Simulation summary

Calculations on electrons in the conduction band of Ba2PtZrO6 (Fm-3m) with HSE06 + spin-orbit coupling yield a Seebeck coefficient at 600 K (doping 1e+18 per cm³) of -689 μV/K, a Seebeck coefficient at 600 K (doping 1e+19 per cm³) of -491 μV/K, a Seebeck coefficient at 600 K (doping 1e+20 per cm³) of -293 μV/K and a Seebeck coefficient at 600 K (doping 1e+21 per cm³) of -102 μV/K.
Calculations on LaTe(100) (Fm-3m)/MgCO3(10-14) (R-3c) with r2SCAN+rVV10 (remark: this method failed a lab check: work of separation) yield a work of separation of 0.54 J/m².
With DFT (r2SCAN), we obtain for ZrVMo14 (Cmmm) a reflectance (450 nm) of 59 %, a reflectance (550 nm) of 60 %, a reflectance (633 nm) of 61 % and a reflectance (650 nm) of 62 %.
With DFT (r2SCAN), we obtain for MgTi4O8 (F-43m) a formation energy of -3.18 eV per atom.